Crystal	Symmetry	Functional	Remark	Result
ScV3O9	C2/c, No. 15	r2SCAN+U	-	magnetic moment 0.00 μB/formula unit
MgCuO2	P-4m2, No. 115	PBEsol	another spin order may be lower	net magnetic moment 0.93 μB per formula unit
CsGd2CuS4	Cmcm	r2SCAN+rVV10	-	magnetic moment 0.00 μB/formula unit
ZnGa2SnAs4	I-42m, No. 121	HSE06+D3	-	total spin moment 0.00 μB/formula unit
BaY2Se4	Pm	HSEsol	-	total spin moment 0.00 μB/formula unit
CoReF6	R-3, No. 148	r2SCAN+U	-	total spin moment per formula unit 0.00 μB
ZnAl2S4	Pmm2	r2SCAN	-	total magnetic moment 0.00 μB/formula unit
LuNiF6	R-3, No. 148	PBEsol+U	another spin order may be lower	net moment per formula unit 3.00 μB